DFT results

compound & symmetry & system & theory & remark & net magnetic moment [μB per atom] & experiment \\
\hline
Li4Cd3ZnP4 & P-4m2 & - & DFT (r2SCAN) & - & 0.00 & - \\
LiCrTe2 & Pnnm & - & DFT (r2SCAN) & - & 0.76 & - \\
LuNiAs & F-43m & - & r2SCAN+rVV10 & - & 0.00 & - \\
ZrFe5Pt4 & P4/m & - & DFT (r2SCAN) & - & 1.56 & - \\
AuTeI & P21/c & - & HSE06+D3 & - & 0.00 & - \\
R-phase BiFeO3 & - & ε_biax = -2.25% in the (0001) plane & DFT (PBEsol) & - & 0.00 & BiFeO3 (perovskite): saturation moment per atom 0.01 μB (in a saturating field, 5 K, weak ferromagnetism of canted antiferromagnet, epitaxial film, SQUID magnetometry) \\
KNa(BH4)2 & P-4m2 & - & r2SCAN+rVV10 & - & 0.00 & - \\
Cs2AgCl4 & P4/mmm & - & hybrid DFT (HSE06) & - & 0.00 & - \\
LiTaMoO6 & Cm & - & DFT (r2SCAN) & - & 0.00 & - \\
BaPtAs & P-6m2 & - & r2SCAN+rVV10 & - & 0.00 & - \\
TlBH4 & Cmcm & - & DFT (r2SCAN) & - & 0.00 & - \\
CaHgOCl2 & P21/m & - & r2SCAN+rVV10 & - & 0.00 & - \\
ordered Ag2Se0.5S0.5 & Amm2 & - & hybrid DFT (HSE06) & - & 0.00 & - \\
NbVC2 & R-3m & - & DFT (r2SCAN) & the magnetic order is undecided & 0.00 & - \\
Nb3Te4 & Pm-3m & - & DFT (PBEsol) & - & 0.00 & - \\
L12 ZrIr3 & Pm-3m & - & DFT (r2SCAN) & - & 0.00 & - \\